Q: What does r2SCAN+U give for Ba2Y2Mn4O11 in Cmmm?
A: The bulk elastic modulus is 150 GPa.

Task: estimate the DFT-HSE06 result for ZnMnO2 in P3m1, no. 156.
Answer: calculated smallest valence-to-conduction band separation at the same k-point 1.71 eV, density 5.02 g/cm³ and E_hull (compound itself excluded from the hull) 15 meV atom⁻¹

Task: estimate the DFT-r2SCAN result for TiTaSn4 in I4/mcm.
Answer: DOS at the Fermi level (SOC included) 0.61 per eV per atom

Task: estimate the HSE06+SOC result for free carriers (electrons) in Sr3Hf2TiO9 in P-3m1, no. 164.
Answer: peak relaxation-time-normalized power factor at 300 K 18 ×10¹⁰ W/(m K² s), peak relaxation-time-normalized power factor at 600 K 51 ×10¹⁰ W/(m K² s) and peak relaxation-time-normalized power factor at 900 K 76 ×10¹⁰ W/(m K² s)

Task: estimate the HSE06+SOC result for electrons in parakeldyshite (Na2ZrSi2O7) in P-1.
Answer: peak relaxation-time-normalized power factor at 300 K 3.1 ×10¹⁰ W/(m K² s), peak relaxation-time-normalized power factor at 600 K 5.9 ×10¹⁰ W/(m K² s) and peak relaxation-time-normalized power factor at 900 K 7.1 ×10¹⁰ W/(m K² s)

Task: estimate the r2SCAN+rVV10 result for CuMg2InSe4 in I-42m, no. 121.
Answer: density 4.49 g/cm³, E_hull (compound itself excluded from the hull) 31 meV atom⁻¹ and energy of cohesion 3.63 eV/atom

Task: estimate the r2SCAN+rVV10 result for AuPbSb in P63mc.
Answer: ρλ along the worst axis 34.8 ×10⁻¹⁶ Ω m²

Q: What does DFT-r2SCAN give for Sc3CoRh2 in P4/mmm, no. 123?
A: The Sc-3d N(E_F) per eV per Sc atom is 0.24, the Co-3d N(E_F) per eV per Co atom is 0.18 and the Rh-4d N(E_F) per eV per Rh atom is 0.19.

Q: What does DFT-r2SCAN give for Ti4B2S3 in P-6m2, no. 187?
A: The volume per atom is 12.6 A^3/atom.

Task: estimate the DFT-r2SCAN result for HfNiAs in Pnma, no. 62.
Answer: electric field gradient V_zz at Hf 6.90 ×10²¹ V/m², η_Q(Hf) 0.68, magnitude of C_Q(Hf) 562 MHz, highest NQR transition frequency for Hf 114 MHz, electric field gradient V_zz at Ni 1.89 ×10²¹ V/m² and η_Q(Ni) 0.42

Q: What does r2SCAN+rVV10 give for Co(0001) on a La2SiO5(100) substrate (remark: this method failed a lab check: a work of adhesion's change between two substrates)?
A: The ideal work of separation is 1.13 J/m², the adhesion energy W_ad (capped at twice the metal's surface energy) is 1.13 J/m² and the equilibrium wetting angle θ_eq is 124 degrees.

Task: estimate the DFT-r2SCAN result for a SrCaMgAsSb(100) slab in Cmc21, no. 36 (film thickness 4.5 Å).
Answer: CBM depth below vacuum 2.80 eV

Task: estimate the DFT-r2SCAN result for Y3Rh4In7 in C2/m, no. 12.
Answer: avg. Bader charge (Y) 1.71 e, avg. Bader charge (Rh) -1.31 e and avg. Bader charge (In) 0.01 e

Q: What does DFT-PBEsol give for Ag3VS2Se2 in Cmm2 (on the lattice of Na3VS2Se2)?
A: The calculated energy gap is 0.48 eV.

Q: What does HSE06 with 10% exact exchange give for Cu3NiO6 in P2/m, no. 10 (share: 10)?
A: The energy gap E_g from HSE06 with a mixing parameter of 10% is 0.32 eV.

Q: What does DFT-r2SCAN give for Ta2NbIn in P4/mmm, no. 123?
A: The Ta-5d N(E_F) per eV per Ta atom is 0.59, the Nb-4d N(E_F) per eV per Nb atom is 0.38, the In-5s N(E_F) per eV per In atom is 0.013 and the In-5p N(E_F) per eV per In atom is 0.16.

Task: estimate the r2SCAN+rVV10 result for Pd(110) (Fm-3m) on a LaAlO3(110) (Pm-3m) substrate (remark: this method failed a lab check: work of separation).
Answer: ideal work of separation 1.58 J/m²

Q: What does DFT-r2SCAN give for La3YIn2 in Pmc21?
A: The stiffness matrix element C11 is 61.2 GPa, the stiffness matrix element C12 is 38.3 GPa, the stiffness matrix element C13 is 25.4 GPa, the stiffness matrix element C22 is 80.8 GPa, the stiffness matrix element C23 is 21.0 GPa and the stiffness matrix element C33 is 74.5 GPa.

Task: estimate the PET-MAD-S 1.6 (machine-learned potential) result for BeLiAgGeS4 in I-4, no. 82.
Answer: minimum optical phonon frequency ω_min at the Γ point (imaginary modes negative) 72.83 cm⁻¹

Task: estimate the DFT-r2SCAN result for Nb6FeNi in I4/mmm.
Answer: avg. Bader charge (Nb) 0.27 e, avg. Bader charge (Fe) -0.67 e and avg. Bader charge (Ni) -0.97 e

Task: estimate the PET-MAD-S 1.6 (machine-learned potential) result for Hf5Pt3 in P-4m2, no. 115.
Answer: heat of formation -0.73 eV/atom

Task: estimate the DFT-r2SCAN result for Sc4Pd2ZnAl in R-3m.
Answer: Al 3p orbital occupancy per atom 2.7 and DOS-weighted average of E − E_F over occupied Al 3p states -2.29 eV

Task: estimate the DFT-r2SCAN result for Hf3Ni7 in P-1, no. 2.
Answer: avg. Bader charge (Hf) 1.59 e and avg. Bader charge (Ni) -0.68 e

Task: estimate the HSE06+SOC result for ScSb3Te6 in R-3m.
Answer: electrical conductivity per relaxation time σ/τ of the undoped material at 600 K 0.0021 ×10¹⁸ per Ω m s and electrical conductivity per relaxation time σ/τ of the undoped material at 900 K 0.064 ×10¹⁸ per Ω m s